Simulation summary

Within DFT-PBE, SrMg2FeH8 [P-3m1] is found to have a cell volume V of 115.1 Å³ and a number of atoms in the cell of 12.
BiTeS2O [P4/nmm] was studied in r2SCAN+rVV10, where its unit cell volume (Z = 2) equals 205.9 Å³ and its volume per atom equals 20.59 Å³.
Within DFT-r2SCAN, Ca6Au2Pb [Immm] is found to have a volume of the unit cell (36 atoms) of 1106 Å³.
Within DFT-r2SCAN, SnGe5C2 [Pmm2] is found to have a volume of the conventional unit cell of 136.2 Å³, a number of formula units Z of 1 and a volume per atom of 17.03 Å³.
Fe2Co2Al [R-3m] was studied in r2SCAN+rVV10, where its unit cell volume (hexagonal axes, Z = 3) equals 172.7 Å³.
LiRhAl2 [Fm-3m] was studied in r2SCAN+rVV10, where its cell volume V equals 214.1 Å³, its number of formula units Z equals 4 and its volume per atom equals 13.38 Å³.
ScIn2(BO3)3 [C2/c] was studied in DFT-r2SCAN, where its unit cell volume (Z = 4) equals 619.8 Å³ and its volume per atom equals 10.33 Å³.
Within r2SCAN+rVV10, Co(SCN)2 [C2/m] is found to have a unit cell volume of 209.6 Å³, a number of atoms in the cell of 14 and a volume per atom of 14.97 Å³.
Within r2SCAN+D3(BJ)-ATM, Mg3Al2O6 [R3m] is found to have a unit cell volume (hexagonal axes, 33 atoms) of 341.7 Å³.
GeC3F [P-3m1] was studied in DFT-r2SCAN, where its cell volume V (Z = 2) equals 155.8 Å³ and its volume per atom equals 15.58 Å³.
In2Ga3P5 [C2] was studied in vdW-DF, where its unit cell volume (20 atoms) equals 486.9 Å³.
TiCoNi2Si8 [Cmmm] was studied in DFT-PBEsol, where its unit cell volume equals 330.2 Å³ and its number of atoms in the cell equals 24.
Li4Ge3 [C2/m] was studied in DFT-r2SCAN, where its unit cell volume (28 atoms) equals 486.9 Å³.
La2NiPdO6 [C2/m] was studied in r2SCAN+U, where its volume of the unit cell (Z = 2) equals 244.6 Å³ and its volume per atom equals 12.23 Å³.
Within rVV10, CdGe2I6 [P-3m1] is found to have a cell volume (9 atoms) of 329.5 Å³ and a volume per atom of 36.62 Å³.
Fe6AlGe [Pmmn] was studied in DFT-r2SCAN, where its volume of the conventional unit cell equals 193.8 Å³ and its number of formula units Z equals 2.